Computed values

Li2Au2GaGe (space group P-6m2); r2SCAN meta-GGA; Im ε$_{inter}$ at ħω = 0.5 eV: 31; Im ε$_{inter}$ at ħω = 0.75 eV: 26; Im ε$_{inter}$ at ħω = 1 eV: 42; Im ε$_{inter}$ at ħω = 1.25 eV: 27; Im ε$_{inter}$ at ħω = 1.5 eV: 19; Im ε$_{inter}$ at ħω = 2 eV: 18
Ti2Nb6Mo (space group P-1); r2SCAN meta-GGA; Im ε$_{inter}$ at ħω = 0.5 eV: 183; Im ε$_{inter}$ at ħω = 0.75 eV: 81; Im ε$_{inter}$ at ħω = 1 eV: 40; Im ε$_{inter}$ at ħω = 1.25 eV: 25; Im ε$_{inter}$ at ħω = 1.5 eV: 19; Im ε$_{inter}$ at ħω = 2 eV: 18
orthorhombic intermetallic Ca$_{2}$LaPt$_{3}$ (space group Cmmm); r2SCAN meta-GGA; Im ε$_{inter}$ at ħω = 3 eV: 8.6; Im ε$_{inter}$ at ħω = 5 eV: 7.4
tetragonal intermetallic Ti$_{3}$NbPd$_{2}$ (space group P4/mmm); r2SCAN meta-GGA; Im ε$_{inter}$ at ħω = 0.5 eV: 77; Im ε$_{inter}$ at ħω = 0.75 eV: 67; Im ε$_{inter}$ at ħω = 1 eV: 54; Im ε$_{inter}$ at ħω = 1.25 eV: 36; Im ε$_{inter}$ at ħω = 1.5 eV: 33; Im ε$_{inter}$ at ħω = 2 eV: 16
La5Ag4Zn (space group P4/mmm); r2SCAN meta-GGA; Im ε$_{inter}$ at ħω = 0.5 eV: 47; Im ε$_{inter}$ at ħω = 0.75 eV: 34; Im ε$_{inter}$ at ħω = 1 eV: 25; Im ε$_{inter}$ at ħω = 1.25 eV: 23; Im ε$_{inter}$ at ħω = 1.5 eV: 18; Im ε$_{inter}$ at ħω = 2 eV: 13
tetragonal copper indium selenide (Cu$_{3}$InSe$_{4}$) (space group I-42m); r2SCAN meta-GGA; Im ε$_{inter}$ at ħω = 0.5 eV: 20; Im ε$_{inter}$ at ħω = 0.75 eV: 23; Im ε$_{inter}$ at ħω = 1 eV: 7.6; Im ε$_{inter}$ at ħω = 1.25 eV: 3.3; Im ε$_{inter}$ at ħω = 1.5 eV: 1.2; Im ε$_{inter}$ at ħω = 2 eV: 0.52
tetragonal intermetallic Sc$_{4}$AuGa$_{3}$ (space group P4/mmm); r2SCAN meta-GGA; Im ε$_{inter}$ at ħω = 3 eV: 13; Im ε$_{inter}$ at ħω = 5 eV: 8.8
La3YPd12 (space group P4/mmm); r2SCAN meta-GGA; Im ε$_{inter}$ at ħω = 3 eV: 19; Im ε$_{inter}$ at ħω = 5 eV: 12
tetragonal intermetallic Sr$_{2}$MgPt$_{4}$Ga$_{3}$ (space group P-4m2); r2SCAN meta-GGA; Im ε$_{inter}$ at ħω = 0.5 eV: 99; Im ε$_{inter}$ at ħω = 0.75 eV: 58; Im ε$_{inter}$ at ħω = 1 eV: 41; Im ε$_{inter}$ at ħω = 1.25 eV: 31; Im ε$_{inter}$ at ħω = 1.5 eV: 22; Im ε$_{inter}$ at ħω = 2 eV: 11
InAu<sub>2</sub>Nd (space group Fm-3m, #225); r2SCAN meta-GGA; Im ε$_{inter}$ at ħω = 3 eV: 8.2; Im ε$_{inter}$ at ħω = 5 eV: 6.3
tetragonal calcium nickel germanide (CaNi$_{4}$Ge$_{2}$) (space group P4$_{2}$/mnm); r2SCAN meta-GGA; Im ε$_{inter}$ at ħω = 3 eV: 8.3; Im ε$_{inter}$ at ħω = 5 eV: 5.5
rhombohedral hafnium molybdenum carbide (Hf$_{3}$MoC$_{4}$) (space group R-3m); r2SCAN meta-GGA; Im ε$_{inter}$ at ħω = 0.5 eV: 8.7; Im ε$_{inter}$ at ħω = 0.75 eV: 26; Im ε$_{inter}$ at ħω = 1 eV: 69; Im ε$_{inter}$ at ħω = 1.25 eV: 35; Im ε$_{inter}$ at ħω = 1.5 eV: 26; Im ε$_{inter}$ at ħω = 2 eV: 15
tetragonal intermetallic Sr$_{2}$Au$_{3}$Ga$_{4}$Sn (space group P-4m2); r2SCAN meta-GGA; Im ε$_{inter}$ at ħω = 0.5 eV: 69; Im ε$_{inter}$ at ħω = 0.75 eV: 52; Im ε$_{inter}$ at ħω = 1 eV: 31; Im ε$_{inter}$ at ħω = 1.25 eV: 23; Im ε$_{inter}$ at ħω = 1.5 eV: 21; Im ε$_{inter}$ at ħω = 2 eV: 19
tetragonal intermetallic La$_{2}$Cu$_{3}$ZnGa$_{4}$ (space group P-4m2); r2SCAN meta-GGA; Im ε$_{inter}$ at ħω = 0.5 eV: 56; Im ε$_{inter}$ at ħω = 0.75 eV: 39; Im ε$_{inter}$ at ħω = 1 eV: 28; Im ε$_{inter}$ at ħω = 1.25 eV: 20; Im ε$_{inter}$ at ħω = 1.5 eV: 18; Im ε$_{inter}$ at ħω = 2 eV: 14
tetragonal intermetallic VWMn$_{2}$ (space group P4/mmm); r2SCAN meta-GGA; Im ε$_{inter}$ at ħω = 3 eV: 22; Im ε$_{inter}$ at ħω = 5 eV: 14
cubic intermetallic ZrNiPdZn (space group F-43m); r2SCAN meta-GGA; Im ε$_{inter}$ at ħω = 3 eV: 12; Im ε$_{inter}$ at ħω = 5 eV: 7.9